Simulation summary

crystal & symmetry & theory & result \\
\hline
Y$_{5}$Cu & P4/mmm, No. 123 & r2SCAN meta-GGA & largest local spin moment inside an integration sphere 0.29 Bohr magnetons \\
Sr2Ni4InSb3 & P-4m2 & r2SCAN meta-GGA & Fermi-level density of states g(E$_{F}$) in the presence of SOC 0.58 per eV per atom \\
SrHgZnF$_{6}$ & P-31c, No. 163 & r2SCAN meta-GGA & energy above the convex hull 54 meV atom⁻¹; E$_{coh}$ 3.76 eV/atom; volumetric mass density 5.49 g/cm3; formation energy with SOC -2.754 eV/atom \\
CaScInGa & P4mm & r2SCAN meta-GGA & 450 nm reflectance 55 %; 550 nm reflectance 59 %; 633 nm reflectance 56 %; 650 nm reflectance 56 % \\